{"formula": "HoNbO4", "sg": "C2/c", "xc": "r2SCAN", "n-type DOS effective mass [m_e]": 3.6, "Nc at 300 K [cm⁻³]": 1.7e+20, "energy separation between the two lowest conduction bands [eV]": 0.00, "effective mass of a hole (m*h) [m_e]": 2.3, "valence band DOS mass [m_e]": 2.8, "NV (300 K) [cm⁻³]": 1.2e+20}
{"formula": "MgO(100) on Bi2O2Te(103)", "xc": "r2SCAN+rVV10 with HSE06 band edges", "ΔEv (MgO relative to Bi2O2Te) [eV]": -1.99}
{"formula": "Sn4Au3ScSr2", "sg": "No. 115", "xc": "r2SCAN", "formation enthalpy [eV per atom]": -0.65}
{"formula": "Ta(110)/lithium niobate-type LiTaO3(11−20)", "xc": "r2SCAN+rVV10", "remark": "this method failed a lab check: a work of adhesion's change between two substrates", "equilibrium wetting angle θeq [degrees]": 96.5}